Computed values

Formula, Symmetry, Functional, Result
Ga2MoO6 (gallium molybdenum oxide), "P4_2/mnm, no. 136", r²SCAN+rVV10, unit cell volume 184.3 Å³; number of formula units Z 2
CdZnSe2 (cadmium zinc selenide), "I-42d, no. 122", r²SCAN+SOC, unit cell volume 409.2 Å³; number of formula units Z 4
h-Al2Ti, -, CHGNet 0.3.0 (machine-learned potential), unit cell volume (12 atoms) 191.8 Å³
Lu3Y13O24, C2, DFT (r2SCAN), unit cell volume (80 atoms) 1178 Å³